According to r2SCAN+rVV10, Cs2PdS2 (space group Immm) has a volume per atom of 29 Å³/atom.